{"compound": "Ba2CaUO6", "space_group": "C2/m", "system": "F_O center, on the 4i (0.27, 0, 0.19) site", "method": "hybrid DFT (HSE06)", "(+1/0) donor level above the valence band [eV]": 2.58, "(+1/0) donor level below the conduction band [eV]": 1.54}
{"compound": "m-ZrO2", "system": "(F_O–V_Zr) defect complex", "method": "DFT (r2SCAN)", "remark": "the host may rearrange around F_O–v_Zr(+1); the host may rearrange around F_O–v_Zr(0); F_O–v_Zr can rearrange into a lower defect", "(+1/0) donor level above the valence band [eV]": 0.64}
{"compound": "monoclinic HfO2", "space_group": "P2_1/c", "system": "(N_i–N_i) defect complex", "method": "hybrid DFT (HSE06)", "(-1/-2) double acceptor level above the valence band [eV]": 3.39, "(-1/-2) double acceptor level below the conduction band [eV]": 2.30}
{"compound": "Ba3(AsO4)2", "space_group": "R-3m", "system": "N_O center, 18h site at (0.16, 0.84, 0.57)", "method": "r²SCAN with HSE06 band edges", "(+1/0) donor level above the valence band [eV]": 1.39, "(+1/0) donor level below the conduction band [eV]": 4.89, "(0/-1) acceptor level above the valence band [eV]": 2.82, "(0/-1) acceptor level below the conduction band [eV]": 3.46}
{"compound": "zircon-type HfSiO4", "system": "(Ti_Hf–V_O) defect complex", "method": "DFT (r2SCAN)", "(+2/+1) double donor level above the valence band [eV]": 2.50, "(+1/0) donor level above the valence band [eV]": 2.40, "(0/-1) acceptor level above the valence band [eV]": 3.52, "(-1/-2) double acceptor level above the valence band [eV]": 4.86}
{"compound": "SrAgAsO4", "space_group": "Cmcm", "system": "Sr_Ag center", "method": "hybrid DFT (HSE06)", "(+1/0) donor level above the valence band [eV]": 3.07, "(+1/0) donor level below the conduction band [eV]": 0.06}
{"compound": "Ca5Ge3O11", "space_group": "P-1", "system": "O_i center", "method": "hybrid DFT (HSE06)", "(+1/0) donor level above the valence band [eV]": 0.75, "(+1/0) donor level below the conduction band [eV]": 4.44, "(0/-1) acceptor level above the valence band [eV]": 2.62, "(0/-1) acceptor level below the conduction band [eV]": 2.57, "(-1/-2) double acceptor level above the valence band [eV]": 2.85, "(-1/-2) double acceptor level below the conduction band [eV]": 2.35}
{"compound": "PbFCl-type NdOCl", "system": "O_Cl center", "method": "r²SCAN with HSE06 band edges", "remark": "4f levels left out", "(+2/+1) double donor level above the valence band [eV]": 0.59, "(+2/+1) double donor level below the conduction band [eV]": 5.47, "(+1/0) donor level above the valence band [eV]": 1.82, "(+1/0) donor level below the conduction band [eV]": 4.25, "(0/-1) acceptor level above the valence band [eV]": 2.44, "(0/-1) acceptor level below the conduction band [eV]": 3.63}
{"compound": "Ba2ZnSi2O7", "space_group": "C2/c", "system": "Zn vacancy", "method": "DD-RSH-CAM", "(-1/-2) double acceptor level above the valence band [eV]": 3.40, "(-1/-2) double acceptor level below the conduction band [eV]": 4.68}
{"compound": "antifluorite Na2Se", "space_group": "Fm-3m", "system": "As on Se's site", "method": "hybrid DFT (HSE06)", "(+2/+1) double donor level above the valence band [eV]": 0.08, "(+2/+1) double donor level below the conduction band [eV]": 2.97, "(+1/0) donor level above the valence band [eV]": 0.68, "(+1/0) donor level below the conduction band [eV]": 2.36, "(0/-1) acceptor level above the valence band [eV]": 1.92, "(0/-1) acceptor level below the conduction band [eV]": 1.13}
{"compound": "CuGa3As2Te2", "space_group": "P-4m2", "system": "C_As center", "method": "DD-RSH-CAM", "(0/-1) acceptor level above the valence band [eV]": 0.04, "(0/-1) acceptor level below the conduction band [eV]": 1.11}
{"compound": "CdZn3S4", "space_group": "P-43m", "system": "S on Cd's site", "method": "hybrid DFT (HSE06)", "remark": "further charges may be stable", "(0/-2) transition level above the valence band [eV]": 1.99, "(0/-2) transition level below the conduction band [eV]": 0.95}
{"compound": "cubic Sc2O3", "space_group": "Ia-3", "system": "Si_Sc center", "method": "hybrid DFT (HSE06)", "(+1/-1) transition level above the valence band [eV]": 5.08, "(+1/-1) transition level below the conduction band [eV]": 0.61}
{"compound": "MoSeS", "space_group": "P-3m1", "system": "Re_Mo center", "method": "r²SCAN+rVV10 with HSE06 band edges", "(+1/0) donor level above the valence band [eV]": 0.87, "(+1/0) donor level below the conduction band [eV]": 0.39}
{"compound": "MgBeSe2", "space_group": "I-42d", "system": "V_Mg center", "method": "hybrid DFT (HSE06)", "(0/-1) acceptor level above the valence band [eV]": 1.30, "(0/-1) acceptor level below the conduction band [eV]": 2.35, "(-1/-2) double acceptor level above the valence band [eV]": 1.33, "(-1/-2) double acceptor level below the conduction band [eV]": 2.31}
{"compound": "4H-ZnS", "system": "V_S center, Wyckoff site 2b, x = 1/3, y = 2/3, z = 0.44", "method": "hybrid DFT (HSE06)", "(+2/0) transition level above the valence band [eV]": 1.58, "(+2/0) transition level below the conduction band [eV]": 1.82, "(0/-1) acceptor level above the valence band [eV]": 3.15, "(0/-1) acceptor level below the conduction band [eV]": 0.26, "(-1/-2) double acceptor level above the valence band [eV]": 3.19, "(-1/-2) double acceptor level below the conduction band [eV]": 0.22}
{"compound": "K3Ag3As2", "space_group": "R-3m", "system": "O on As's site", "method": "hybrid DFT (HSE06)", "(+1/-1) transition level above the valence band [eV]": 1.47, "(+1/-1) transition level below the conduction band [eV]": 0.17}
{"compound": "Rb2Se2", "space_group": "P-62m", "system": "I on Se's site, site 4h at 1/3 2/3 0.2", "method": "r²SCAN+rVV10 with HSE06 band edges", "remark": "further charges may be stable", "(0/-1) acceptor level above the valence band [eV]": 1.07, "(0/-1) acceptor level below the conduction band [eV]": 0.80}
{"compound": "MgHg2Se3", "space_group": "Imm2", "system": "H_i center", "method": "hybrid DFT (HSE06)", "(+1/0) donor level above the valence band [eV]": 0.97, "(+1/0) donor level below the conduction band [eV]": 0.00}
{"compound": "cerussite (PbCO3)", "space_group": "Pnma", "system": "La_Pb center", "method": "r²SCAN with HSE06 band edges", "(+1/-1) transition level above the valence band [eV]": 3.81, "(+1/-1) transition level below the conduction band [eV]": 0.82}
{"compound": "Sr5SeS4", "space_group": "C2/m", "system": "N_Se center", "method": "hybrid DFT (HSE06)", "(+1/0) donor level above the valence band [eV]": 0.77, "(+1/0) donor level below the conduction band [eV]": 2.52, "(0/-1) acceptor level above the valence band [eV]": 1.75, "(0/-1) acceptor level below the conduction band [eV]": 1.54}
{"compound": "Ag2In2SeS3", "space_group": "C2", "system": "F on S's site, site 2b at 0 0.25 0.5", "method": "hybrid DFT (HSE06)", "(+1/0) donor level above the valence band [eV]": 1.33, "(+1/0) donor level below the conduction band [eV]": 0.02}
{"compound": "sphalerite-type CdTe", "system": "(Ag_Cd–V_Te) defect complex", "method": "hybrid DFT (HSE06)", "(+1/-1) transition level above the valence band [eV]": 1.37, "(+1/-1) transition level below the conduction band [eV]": 0.14}
{"compound": "InAlN2", "space_group": "Pmc2_1", "system": "V_N center, Wyckoff position 2a (0, 0.19, 0.59)", "method": "r²SCAN with HSE06 band edges", "remark": "further charges may be stable", "(+3/+2) triple donor level above the valence band [eV]": 0.35, "(+3/+2) triple donor level below the conduction band [eV]": 2.15, "(+2/+1) double donor level above the valence band [eV]": 0.37, "(+2/+1) double donor level below the conduction band [eV]": 2.13, "(+1/0) donor level above the valence band [eV]": 2.48, "(+1/0) donor level below the conduction band [eV]": 0.03}
{"compound": "hydrogenated amorphous silicon, with 10% H", "system": "B_Si center, arithmetic mean over sites", "method": "DFT (r2SCAN)", "remark": "the same calculation in HSE06 failed its lab check in oxides; a learned potential made the glass", "(0/-1) acceptor level above the valence band [eV]": 0.28}